Computed values

YVO4 in I41/amd by PBE0 => magnetic moment 0.00 μB per atom
orthorhombic ThGdB₈ in Cmmm, No. 65 by DFT (r2SCAN) => resistivity times mean free path along worst axis 37.6 ×10⁻¹⁶ Ω m²
Y6AlSb2 in P-62m, (10-10) surface, 14.1 Å film by DFT (PBEsol) => work function 3.12 eV
CaPd3P2 in C2/m by DFT (r2SCAN) => field gradient Vzz (Ca) -1.23 ×10²¹ V/m², field gradient's asymmetry (Ca) 0.22, quadrupole coupling size (Ca) 1.21 MHz, highest NQR line (Ca) 0.259 MHz
orthorhombic Sn₃Rb₂O₇ in Pnma, No. 62 by DD-RSH-CAM with spin-orbit coupling => computed excess of the least direct gap over the band gap by DD-RSH-CAM 0.00 eV
A-La₂O₃, (N_O–Sr_La) defect complex by DFT (r2SCAN) (remark: the host may rearrange around N_O–Sr_La(+2); the host may rearrange around N_O(+3); N_O(+3) may not be converged) => binding energy (positive if they attract) (N_O(+3) + Sr_La(-1) → N_O–Sr_La(+2)) 0.83 eV
tetragonal TiSrO₃, gallium hopping between interstitial positions, q=+3 by RPA+ on HSE06's orbitals (remark: this method missed its lab check) => migration barrier (in all three dimensions) 0.41 eV
cubic RhTlCs₂F₆ in Fm-3m, No. 225 by DD-r²SCANH => computed band gap 6.41 eV
tetragonal Al₂AgV in P4/mmm, No. 123 by DFT (r2SCAN) => permittivity at 633 nm (ε1) 2.1, permittivity at 633 nm (ε2) 21
Au4GaAl in P21/c by DFT (r2SCAN) => quadrupole coupling size (Al) 9.62 MHz, highest NQR line (Al) 2.63 MHz
Sn2SeS3 in P-1 by r²SCAN+rVV10 => formation energy -0.49 eV per atom
211 MAX phase AlNb₂C by PBEsol+DMFT at 600 K with a fixed double counting => magnetic ions' share of the states at the poorer edge of the gap by DMFT, taken as 0 if there is no gap or a wide band sets it 0.00 %
orthorhombic Ga₂Ni₈P in Immm, No. 71 by DFT (r2SCAN) => electrons per atom (filled shells, P 3p) 3.8, band centre from the Fermi level (filled shells, P 3p) -5.78 eV
tetragonal Al₈Cu₄Mg in I4/mmm, No. 139 by DFT (r2SCAN) => absorption of a small sphere in water (400 to 700 nm) 6.4 μm²/μm³, absorption of a small sphere in water (700 to 1350 nm) 2.3 μm²/μm³
tetragonal InLa₃ in I4/mmm, No. 139 by DFT (r2SCAN) => mean Bader basin volume (La) 30.2 Å³, mean Bader basin volume (In) 39.4 Å³
NiV2Te6 in C2/m by hybrid DFT (HSE06) => sizes of the largest moments within atomic spheres (V) 1.39 μB, sizes of the largest moments within atomic spheres (Te) 0.14 μB